First-principles data

1. AgPF6 (space group R-3, No. 148): DFT-HSE06 calculated band gap 5.7 eV
2. VWAl (space group P3m1): r2SCAN-L calculated band gap 0.0 eV